First-principles data

Formula, Space group, System, Method, Average isomer shift relative to InSb [mm/s]
Pd3YSb2, No. 12, 121Sb Mössbauer spectrum, DFT-r2SCAN, 1.95
Na3Ca3GaSb4, P63mc, 121Sb Mössbauer spectrum, r²SCAN+rVV10, 1.16
FeGdSb3, No. 57, 121Sb Mössbauer spectrum, DFT-r2SCAN, -0.42